Simulation summary

r2SCAN+U+rVV10 run on NaMnPuBr6 (P-31c) finished: Mn spin moment magnitude (with SOC) = 4.55 Bohr magnetons, Pu spin moment magnitude (with SOC) = 4.63 Bohr magnetons
r2SCAN + spin-orbit coupling run on V3Te4Se2 (C2/m) finished: orbital magnetic moment of selenium with spins along [203] = 0.001 Bohr magnetons
r2SCAN+rVV10 and r2SCAN run on MgInGaSe4 (I-4) finished: maximum longitudinal piezoelectric coefficient e_33* = 0.24 C m⁻², largest longitudinal piezoelectric charge coefficient = 4.8 pC/N, max. shear d coefficient = 10.5 pC/N, absolute hydrostatic piezoelectric constant d_h = 0.0 pC/N, max. longitudinal piezo voltage constant g = 60.3 mV m/N, maximum piezoelectric coupling k² for the thickness mode = 1.1 %
HSE06 run on KNdW2O8 (C2/m) (remark: 4f levels left out) finished: calculated minimum direct band gap = 5.19 eV, calculated E_g^SOC = 5.11 eV, calculated direct gap E_g,dir with spin-orbit coupling included = 5.12 eV
PBEsol run on scandium oxysulfide (P-3m1), under uniaxial strain of -1.5% in the [0001] direction finished: frequency of the lowest Γ-point optical mode (negative values denote imaginary frequencies) = 197.2 cm^-1, average lattice thermal conductivity at 300 K = 16.63 W m⁻¹ K⁻¹, lattice thermal conductivity perpendicular to the c axis at 300 K = 18.20 W m⁻¹ K⁻¹, lattice thermal conductivity κ_L along c at 300 K = 13.51 W m⁻¹ K⁻¹, average κ_L at 300 K (isotopically pure) = 16.78 W m⁻¹ K⁻¹
r2SCAN+rVV10 run on KScP2Se7 (C2) finished: mean atoms-in-molecules (AIM) charge on K = 0.86 e, mean atoms-in-molecules (AIM) charge on Sc = 1.79 e, mean atoms-in-molecules (AIM) charge on P = 0.51 e, mean atoms-in-molecules (AIM) charge on Se = -0.52 e
r2SCAN+rVV10 run on Nb2SiTe4 (P21/c) finished: VBM-referenced center of mass of the occupied Te 5p partial DOS = -3.31 eV
r2SCAN run on Sc6CuP2 (P-62m) finished: abs. cross section per particle volume (small sphere in water, 400–700 nm) = 19 μm²/μm³, abs. cross section per particle volume (small sphere in water, 700–1350 nm) = 5.8 μm²/μm³
r2SCAN run on MgW2MoN6 (P1) finished: volume per atom = 11.2 Å³ per atom
r2SCAN+rVV10 run on La4PtSeS2 (P2/m) finished: ΔH_f = -2.06 eV per atom
LDA run on KVSe2 (P63/mmc) (remark: without LO-TO splitting) finished: ω_max(Γ) = 363 cm^-1
r2SCAN+rVV10 run on LiTaO3(11-20) with a TiH2(112) overlayer finished: shortest interatomic distance across the interface = 1.88 Å, interface dipole Δ = -0.29 eV
r2SCAN+U run on Mn2MoF7 (Cc) finished: site magnetic moment (max.) = 4.16 Bohr magnetons, magnetic polarization J = 0.00 T, FM stabilisation energy against the most favourable competing order = -17 meV per magnetic atom
r2SCAN run on InGa2NAsP (Cm) finished: relative energy taking the Pm atomic ordering with 67% unlike-species pairs as zero = 5.632 meV/atom
HSE06 run on AgAl0.1In0.9Te2 (I-42d), random substitutional alloy finished: calculated E_g^SOC = 0.90 eV, calculated bowing constant of the band gap = 0.23 eV
r2SCAN run on SrCo2Al9 (P6/mmm) finished: Sr 4d PDOS at E_F (states/eV/Sr atom) = 0.13, Co 3d PDOS at E_F (states/eV/Co atom) = 0.18, Al 3p PDOS at E_F (states/eV/Al atom) = 0.094
r2SCAN run on La4PtSi3 (Pmm2) finished: total spin magnetic moment with spin-orbit coupling = 1.12 μB per formula unit
MACE-MPA-0 (machine-learned potential) run on silica (Cc), +0.8% isotropic strain within the (010) plane finished: elastic strain energy = 0.552 meV/atom, average in-plane stress (tensile positive) = 0.690 GPa
r2SCAN run on MgTeSe4 (P2/c) finished: frequency of the lowest Γ-point optical mode (negative values denote imaginary frequencies) = 43.73 cm^-1
r2SCAN+U run on ZnMnO2 (Cm) finished: magnetic moment = 0.00 Bohr magnetons per atom
r2SCAN run on Na2ZnH2O (Cmc21) finished: calculated bandgap = 3.42 eV
r2SCAN run on Mg2ScCr3Se8 (R-3m), at 600 kelvin finished: frequency at 50% cumulative lattice thermal conductivity for 100 nm grains = 53 cm^-1, frequency at 90% cumulative lattice thermal conductivity for 100 nm grains = 120 cm^-1
r2SCAN run on AgAu3Sn (Cmcm) finished: EFG tensor eigenvalue V_zz for Ag = -1.41 ×10²¹ V/m², EFG asymmetry parameter η at the Ag site = 0.74, EFG tensor eigenvalue V_zz for Sn = -7.31 ×10²¹ V/m², EFG asymmetry parameter η at the Sn site = 0.06
r2SCAN run on SrCu2Se2 (Pnma) finished: calculated bandgap = 0.84 eV
the study of a defect (r2SCAN, against HSE06's band edges, with one trapped carrier's self-interaction removed) run on zinc blende boron phosphide, H interstitial defect finished: E_form (mid-gap Fermi level, growth conditions favoring the defect) = 3.32 eV
r2SCAN shifted to the HSE06 gap run on MgSi(BO3)2 (R-3) finished: RI (long-wavelength limit) = 1.70, electronic part of the relative permittivity (ε_el) = 2.88, n at 589 nm = 1.71, double refraction at long wavelengths = 0.073, optical birefringence at 589 nm = 0.076, V_d = 90
r2SCAN run on Y4SiS3 (I4/mmm) finished: abs. cross section per particle volume (small sphere in water, 400–700 nm) = 20 μm²/μm³, abs. cross section per particle volume (small sphere in water, 700–1350 nm) = 19 μm²/μm³
r2SCAN+rVV10 run on C6H5BrN2 (P21/c) finished: pressure derivative of the band gap = 41.6 meV/GPa, calculated band gap volume deformation potential = -0.53 eV, calculated derivative of the smallest direct gap with respect to ln V = -0.53 eV, bulk modulus = 12.7 GPa
r2SCAN run on BiCuO2 (C2/m) finished: density = 7.31 g/cm3, energy relative to competing phases = 149 meV/atom, cohesive energy per atom = 3.83 eV per atom
r2SCAN + spin-orbit coupling run on C10H12N2O4Zn (P2/c), mobile electrons (remark: The electrons are so heavy that they may hop rather than move in bands, which the calculation assumes) finished: Seebeck coefficient at 900 K and a carrier concentration of 1e+18 cm⁻³ = -764 μV K⁻¹, Seebeck coefficient at 900 K and a carrier concentration of 1e+19 cm⁻³ = -565 μV K⁻¹, Seebeck coefficient at 900 K and a carrier concentration of 1e+20 cm⁻³ = -366 μV K⁻¹, Seebeck coefficient at 900 K and a carrier concentration of 1e+21 cm⁻³ = -160 μV K⁻¹
r2SCAN run on TiNi2Ru (P4/mmm) finished: resistivity–mean free path product along the worst axis = 10.8 ×10⁻¹⁶ Ω m², degree of transport spin polarisation = -16 %
r2SCAN run on Sr5Pd2Sn (Fmmm), neutral Sn interstitial, relative to the pure elements, supercell of 32 atoms (remark: doubtful: a label or description may not fit the structure that was computed) finished: energy of formation = -0.50 eV